Simulation summary

crystal & symmetry & case & functional & result \\
\hline
C$_{24}$H$_{24}$FeN$_6$O$_2$S$_2$ & P-1, triclinic & - & r²SCAN+rVV10 & calculated density 1.59 g/cm^3 \\
CrMnNi2 & I-4m2 & - & r²SCAN & small-sphere absorption in water over the 400–700 nm range 9.2 μm²/μm³; small-sphere absorption in water over the 700–1350 nm range 4.1 μm²/μm³ \\
Ir$_3$Co$_3$Nb$_2$ & P-6m2, hexagonal & - & r²SCAN & V/N 13.8 Å3/atom \\
CdGePSb & I2$_1$2$_1$2$_1$, orthorhombic & same cell size and shape as CdGePAs & r²SCAN & calculated minimum direct band gap 0.581 eV \\
C$_{15}$H$_9$NO$_2$ & P-1, triclinic & - & r²SCAN+rVV10 & average C Bader charge 0.19 e; average H Bader charge 0.07 e; average O Bader charge -1.13 e; average N Bader charge -1.26 e \\
Hf$_2$SiGe & Pmn2$_1$, orthorhombic & - & r²SCAN & heat of formation -0.76 eV per atom \\
MnTiWO6 & P-31c & - & r²SCAN+U shifted to the HSE06 gap & static refractive index n(0) 2.33; high-frequency dielectric constant 5.41; index of refraction at 589 nm 2.45; optical anisotropy Δn in the long-wavelength limit 0.158; birefringence at 589 nm 0.166; Abbe number (ν$_d$) 13 \\
Ni$_2$La$_3$B$_2$N$_3$ & I4/mmm, tetragonal & (110) face, terminated by a half layer of Ni over La$_3$B$_2$N$_3$ & r²SCAN & work function Φ 2.51 eV \\